DFT results

- monoclinic LiLa(CN2)2 in P2_1/m, No. 11: r²SCAN unit cell volume (16 atoms) 204.5 Å³
- monoclinic La5O4(SeO3)2Br3 in C2/m, No. 12: r²SCAN unit cell volume 764.4 Å³, number of formula units Z 2
- Lu2Pd2Si in P4/mbm: r²SCAN unit cell volume (10 atoms) 194.3 Å³
- monoclinic SnHgSe2 in Cm, No. 8: r2SCAN-L unit cell volume (8 atoms) 242.9 Å³
- Ca3SeSi2C in Cmmm: r²SCAN unit cell volume 385.9 Å³, number of formula units Z 2, volume per atom 27.56 Å³
- ThPdSn in F-43m: SCAN unit cell volume 306.8 Å³, number of formula units Z 4
- tetragonal KSbSe2 in P4/mbm, No. 127: LAK unit cell volume 247.2 Å³, number of atoms in the cell 8, volume per atom 30.90 Å³
- TiNb15 in Pm-3m: r²SCAN unit cell volume 287.3 Å³, number of atoms in the cell 16
- clinoenstatite (MgSiO3) in P21/c: rigid-ion Morse (force field) unit cell volume (Z = 8) 429.2 Å³
- hexagonal CdZnO2 in P-6m2, No. 187: MACE-MPA-0 (machine-learned potential) unit cell volume 56.68 Å³, number of atoms in the cell 4
- orthorhombic Cd2SSe in Pmn2_1, No. 31: PET-OMAD-S (machine-learned potential) unit cell volume 210.9 Å³, number of formula units Z 2, volume per atom 26.37 Å³
- cubic PbS2 in Pa-3, No. 205: HSE06 unit cell volume (12 atoms) 333.9 Å³
- monoclinic Pb2HgO2F2 in C2/m, No. 12: HSE06+D3 unit cell volume (Z = 2) 259.0 Å³
- Ga2AlInO6 in R3: PBEsol unit cell volume (hexagonal axes) 304.7 Å³, number of formula units Z 3
- monoclinic K2SnBr6: r²SCAN unit cell volume (Z = 2) 605.3 Å³
- Na2BaHgF8 in P2/m: r²SCAN unit cell volume (12 atoms) 184.7 Å³
- tetragonal Ca2BeN2 in I4/mmm, No. 139: r²SCAN unit cell volume 144.2 Å³, number of atoms in the cell 10
- tetragonal Zr2RuIn in P4/mmm, No. 123: mBEEF unit cell volume (Z = 1) 78.69 Å³, volume per atom 19.67 Å³
- rhombohedral Ti4MnSe8 in R-3m, No. 166: PET-OMat-S (machine-learned potential) unit cell volume (hexagonal axes, Z = 3) 855.7 Å³
- Ta3Si in Pnma: r²SCAN unit cell volume 268.0 Å³, number of formula units Z 4
- GaB2P3 in Imm2: MS-PBEl unit cell volume 170.4 Å³, number of formula units Z 2
- CsK2Cu3As2 in R-3m: PBE unit cell volume (hexagonal axes, Z = 3) 647.5 Å³
- monoclinic La2Ti2O7 in C2/m, No. 12: r2SCAN+D3(BJ)-ATM unit cell volume (Z = 2) 359.8 Å³
- tetragonal Ti5Mo4Fe in P4/mmm, No. 123: SevenNet-l3i5 (machine-learned potential) unit cell volume (10 atoms) 152.8 Å³
- InAl2P2As in Cm: r²SCAN unit cell volume (Z = 2) 274.7 Å³
- tetragonal BaSrCa4La2Ni2 in I4/mmm, No. 139: OFR2 unit cell volume 711.6 Å³, number of formula units Z 2
- orthorhombic NaTiMn2F10 in Fdd2, No. 43: PBE+U unit cell volume (112 atoms) 1679 Å³, volume per atom 14.99 Å³
- tetragonal NiCuAl2 in P4/mmm, No. 123: r²SCAN unit cell volume (4 atoms) 49.08 Å³
- monoclinic Pb2GeSiO8 in C2/m, No. 12: LDA unit cell volume 263.7 Å³, number of atoms in the cell 24
- orthorhombic AuIn4 in Ccce, No. 68: PBEsol unit cell volume 479.9 Å³, number of atoms in the cell 20
- Lu4Pd5In in P4/mmm: r2SCAN+SOC unit cell volume (Z = 1) 194.4 Å³
- Hf2MnIr in R-3m: r²SCAN unit cell volume (hexagonal axes, 24 atoms) 421.0 Å³, volume per atom 17.54 Å³